DFT results

Zn2CuF8 [C2/m] was studied in DFT-HSE06, where its calculated energy gap for one spin direction equals 3.54 eV.
Within DFT-HSE06, V3RbF9 [P6/mmm] is found to have a calculated energy gap for one spin direction of 8.64 eV.
Within DFT-HSE06, Cr7Se8 [C2/m] is found to have a calculated energy gap for one spin direction of 2.50 eV.
Ir3CaBa2O12 [C2/m] was studied in DFT-HSE06, where its calculated energy gap for one spin direction equals 0.53 eV.
K2EuCuCl6 [I4/mmm] was studied in DFT-HSE06, where its calculated energy gap for one spin direction equals 5.35 eV.
Within DFT-HSE06, Co3Se8 [R-3] is found to have a calculated energy gap for one spin direction of 1.59 eV.
Within DFT-HSE06, MnAg3Cl7 [Cm] is found to have a calculated energy gap for one spin direction of 3.75 eV.
Within DFT-HSE06, NaCrPu2N4 [Cmcm] is found to have a calculated energy gap for one spin direction of 3.11 eV.